Computed values

compound, space group, functional, result
cubic ScIr2Al, #225, PBEsol, conventional cell volume 235.6 Å³; number of atoms in the cell 16
orthorhombic CaNiAl4, #63, r²SCAN, unit cell volume (Z = 4) 418.6 Å³
rhombohedral ordered Mg0.4Zn0.6O, #160, PBEsol, unit-cell volume (hexagonal axes) 354.5 Å³; number of atoms in the cell 30
hexagonal Cs3Fe2Cl9, #194, r2SCAN+rVV10, unit cell volume (28 atoms) 788.5 Å³
V5W3, Cmmm, HISS, unit-cell volume 224.9 Å³; number of formula units Z 2
trigonal ZnSiCS, #156, PBEsol, conventional cell volume 55.33 Å³; number of atoms in the cell 4
orthorhombic TiTaSi4, #38, PBEsol, unit cell volume 171.0 Å³; number of formula units Z 2; volume per atom 14.25 Å³
AgGaTe2, I-42d, r²SCAN, unit cell volume 490.3 Å³; number of formula units Z 4; volume per atom 30.64 Å³
rhombohedral InAl4N2P3, #160, HISS+SOC, "unit-cell volume (hexagonal axes, Z = 3) 508.0 Å³"
hexagonal Al5BN6, #189, rVV10, volume of the unit cell (Z = 1) 151.2 Å³
SmMn12C6, R-3m, PBE, unit cell volume (hexagonal axes) 564.9 Å³; number of formula units Z 3; volume per atom 9.910 Å³
rhombohedral bismuth indate (BiInO3), #161, MACE-MPA-0+D3(BJ) (machine-learned potential), unit cell volume (hexagonal axes) 437.2 Å³; number of formula units Z 6